Q: What does SCAN give for Tl₂Te₅ (space group I4/m)?
A: The volume of the unit cell (14 atoms) is 499.8 Å³ and the volume per atom is 35.70 Å³.

Q: What does rev-vdW-DF2 give for Zr₆HfAl (space group P6̄m2)?
A: The unit-cell volume (Z = 1) is 174.2 Å³.

Task: estimate the mBEEF result for TiCoNi₂ (space group P4/mmm).
Answer: unit cell volume (Z = 1) 45.17 Å³

Task: estimate the r²SCAN result for Rb2Cr3As3 (space group Amm2).
Answer: unit cell volume (32 atoms) 820.5 Å³ and volume per atom 25.64 Å³

Q: What does r²SCAN give for Ti₂Ta₃ (space group R3̄m)?
A: The volume of the unit cell (hexagonal axes, 15 atoms) is 264.4 Å³.

Task: estimate the BLYP result for HfMoGe (space group Pnma).
Answer: cell volume V (12 atoms) 216.9 Å³

Task: estimate the r²SCAN result for TiSi2 (space group I4/mmm).
Answer: unit cell volume 96.90 Å³, number of formula units Z 2 and volume per atom 16.15 Å³

Q: What does GGA-PBE give for SiGe (space group Imm2)?
A: The cell volume is 265.1 Å³, the number of formula units Z is 6 and the volume per atom is 22.09 Å³.

Q: What does MACE-MPA-0 (machine-learned potential) give for TaCrMoC₃ (space group P3m1)?
A: The unit cell volume (6 atoms) is 60.17 Å³.

Q: What does r²SCAN give for Sr₂Ir₂GaSi (space group P4mm)?
A: The unit cell volume (Z = 1) is 139.1 Å³ and the volume per atom is 23.19 Å³.

Task: estimate the AM05 result for Hf₃NiN (space group Cmcm).
Answer: unit cell volume (20 atoms) 301.6 Å³ and volume per atom 15.08 Å³

Task: estimate the r2SCAN+U result for AgMo2O7 (space group P-421m).
Answer: volume of the conventional unit cell (20 atoms) 376.6 Å³

Task: estimate the HSE12s result for Ag₄Pd₄Ge (space group I4/mmm).
Answer: volume of the unit cell 292.1 Å³ and number of atoms in the cell 18

Task: estimate the DFT-LDA result for In2Te3 (space group I41md).
Answer: conventional cell volume 784.3 Å³ and number of atoms in the cell 20

Task: estimate the r2SCAN+U result for Li₆Ni₉(PO₄)₈ (space group P1̄).
Answer: cell volume V (Z = 1) 576.4 Å³

Task: estimate the GGA-PBE result for CsRuO₄ (space group I4₁/a).
Answer: cell volume 541.4 Å³ and number of formula units Z 4

Q: What does r²SCAN give for SrRh₂BeSi (space group I4mm)?
A: The cell volume V is 179.3 Å³, the number of formula units Z is 2 and the volume per atom is 17.93 Å³.

Q: What does r²SCAN give for La₂Au₃Sn₅ (space group Cmc2₁)?
A: The unit-cell volume is 1041 Å³ and the number of atoms in the cell is 40.

Q: What does PET-OMat-S (machine-learned potential) give for C14 ZrMn2 (space group P63/mmc)?
A: The cell volume V (Z = 4) is 172.4 Å³.

Q: What does GGA-PBEsol give for RuFe₂Pd (space group P4/mmm) (remark: not the ground state)?
A: The unit cell volume is 52.00 Å³ and the number of formula units Z is 1.

Q: What does GGA-PBEsol give for CaMn2O5 (space group Pmmn)?
A: The cell volume (Z = 2) is 164.6 Å³.

Task: estimate the MACE-MPA-0 (machine-learned potential) result for Pt2Cu3Al3 (space group P-6m2).
Answer: conventional cell volume (8 atoms) 120.0 Å³

Q: What does DFT-LDA give for fluorite-type germanium dioxide?
A: The unit cell volume (Z = 4) is 106.1 Å³.

Q: What does optPBE-vdW give for selenium dioxide (space group C2/c)?
A: The volume of the unit cell is 191.4 Å³, the number of atoms in the cell is 12 and the volume per atom is 15.95 Å³.